Task: estimate the rev-vdW-DF2 result for monoclinic S2 Se4 Sn2 Zr1 (space group C2/m, #12) (at 0.5 GPa).
Answer: volume 25 Å³/atom